First-principles data

Compound, Symmetry, Case, Theory, Result
orthorhombic magnesium ditantalate, Pbcn, 300 K, r2SCAN, lattice thermal conductivity (a) 5.3 W/(m K); lattice thermal conductivity (b) 5.8 W/(m K); lattice thermal conductivity (c) 9.1 W/(m K)
orthorhombic Au9Cu2Ag, Cmmm, -, r2SCAN, density of states within about 0.4 eV of the Fermi level 0.262 states/eV per atom; highest zone-centre vibration of the computed cell 179.4 cm⁻¹; energy of mixing from Au3Cu and Au3Ag in the P4/mmm structure 19.35 meV/atom
brownmillerite-type Ca2MnFeO5, -, -, r²SCAN+U, magnetic moment 0.00 μB/atom
BaY2Si2O7F2, P-1, -, r2SCAN, strongest Raman line 365 cm-1; strongest Raman line percent of area 8; strongest Raman line efficiency 11 ×10⁻⁹ per cm per sr; total Raman efficiency 130 ×10⁻⁹ per cm per sr; mean electronic permittivity 3.01
spinel CdSc2Se4, -, "Se self-interstitial, at the chemical potential limit most favorable to the defect", r²SCAN+rVV10 with HSE06 band edges, formation energy with Fermi level in mid gap 1.29 eV
monoclinic C14H10ClNO2, Cc, -, r²SCAN+rVV10, volume 10.4 Å³/atom
tetragonal LaBiV2O8, I-4m2, -, r²SCAN shifted to the HSE06 gap + spin-orbit coupling, onset of direct absorption at 1 per μm 4.42 eV; calculated onset above band gap 0.22 eV; onset of direct absorption at 10 per μm 4.45 eV; direct absorption at 589 nm 0.00 per μm; efficiency of an ideal solar cell 0.5 μm thick by direct absorption 0.0 %
MgRu2P, Cmcm, (010) surface, r2SCAN, surface energy 1.54 J/m2
rhombohedral Cu3Ir3S8, R-3m, "neutral vacant Cu site, in the copper-rich limit", r2SCAN, formation energy 1.48 eV
Y4Bi2SbAs, P2/m, -, r²SCAN+rVV10, "band centre from the Fermi level (filled shells, Sb 5s) -9.36 eV; electrons per atom (filled shells, Sb 5p) 3.9; band centre from the Fermi level (filled shells, Sb 5p) -2.48 eV; electrons per atom (filled shells, As 4s) 1.6; band centre from the Fermi level (filled shells, As 4s) -10.65 eV; electrons per atom (filled shells, As 4p) 4.0"
tetragonal Sc4AuAg3, P4/mmm, -, r²SCAN+SOC, formation energy -0.45 eV/atom
orthorhombic SrCaZn4, Imm2, -, r2SCAN, formation energy -0.27 eV/atom